amorphous SrTiO3, C on O's site, mean over sites by r2SCAN meta-GGA (remark: the same calculation in HSE06 failed its lab check; a learned potential made the glass) → (2+/1+) CTL above the VBM 2.13 eV, (1+/0) CTL above the VBM 2.50 eV, (0/1−) CTL above the VBM 2.72 eV, (1−/2−) CTL above the VBM 2.60 eV, (1+/1−) CTL above the VBM 2.61 eV, (0/2−) CTL above the VBM 2.66 eV
BaMg5Bi4 (P-3m1), interstitial H by r²SCAN+rVV10 with HSE06 band edges → (1+/1−) CTL above the VBM 0.39 eV, (1+/1−) CTL below the CBM 0.20 eV
monoclinic zirconium(IV) oxide (P2₁/c, #14), Si_Zr-Ga_Zr by HSE06 hybrid DFT (remark: some electrons of Ga_Zr–Si_Zr(-3) may be the host's own; the host may rearrange around Ga_Zr–Si_Zr(-3); a level of Ga_Zr–Si_Zr may be missing) → (1−/3−) CTL above the VBM 5.12 eV
AgGeSiP₃ (Cm, #8), P_Si by HSE06 hybrid DFT → (0/1−) CTL above the VBM 0.04 eV, (0/1−) CTL below the CBM 0.27 eV
MgO (Fm-3m), interstitial Pt by DD-RSH-CAM (remark: further charges may be stable) → (4+/2+) CTL above the VBM 1.85 eV, (4+/2+) CTL below the CBM 6.72 eV, (2+/1+) CTL above the VBM 3.90 eV, (2+/1+) CTL below the CBM 4.67 eV, (1+/0) CTL above the VBM 4.09 eV, (1+/0) CTL below the CBM 4.47 eV
germanium(II) sulfide (GeS) (P2₁/m, #11), N_S by r²SCAN+rVV10 with HSE06 band edges (remark: The perfect crystal gains by a distortion that a defect or a carrier set off in another calculation, so it is probably unstable at 0 K, and these numbers are for the undistorted form) → (0/1−) CTL above the VBM 0.01 eV, (0/1−) CTL below the CBM 0.46 eV
Ag₂CdGeTe₂Se₂ (C2, #5), Al_Ge by r²SCAN+rVV10 with HSE06 band edges → (0/1−) CTL above the VBM 0.05 eV, (0/1−) CTL below the CBM 0.74 eV
ZnSc₂S₄ thiospinel, Al_Zn by HSE06 hybrid DFT → (1+/0) CTL above the VBM 1.55 eV, (1+/0) CTL below the CBM 0.02 eV
alpha-quartz silicon(IV) oxide, Ga_Si-B_Si by r2SCAN meta-GGA → (1−/2−) CTL above the VBM 2.83 eV
larnite (calcium orthosilicate), Oᵢ by DD-RSH-CAM (remark: further charges may be stable) → (0/2−) CTL above the VBM 4.48 eV, (0/2−) CTL below the CBM 4.07 eV
Tl₃Cu₃Ta₂S₈ (thallium copper tantalum sulfide) (C2, #5), V_Ta by HSE06 hybrid DFT → (1−/3−) CTL above the VBM 1.66 eV, (1−/3−) CTL below the CBM 0.96 eV
ScIn(BO₃)₂ (R3̄, #148), Hᵢ by r²SCAN with HSE06 band edges → (1+/1−) CTL above the VBM 4.06 eV, (1+/1−) CTL below the CBM 1.91 eV